First-principles data

Q: What does HSE06 with spin–orbit coupling give for n-type conduction in K<sub>2</sub>SiO<sub>2</sub>N<sub>2</sub>H<sub>4</sub> in P2<sub>1</sub>/c?
A: The thermopower S with 1e+18 carriers/cm³ at 900 K is -542 μV K⁻¹, the thermopower S with 1e+19 carriers/cm³ at 900 K is -345 μV K⁻¹ and the thermopower S with 1e+20 carriers/cm³ at 900 K is -163 μV K⁻¹.